Computed values

Q: What does PET-OMAD-S (machine-learned potential) give for IrLi (space group P-6m2, no. 187)?
A: The volume of the unit cell (Z = 1) is 26.26 Å³ and the volume per atom is 13.13 Å³.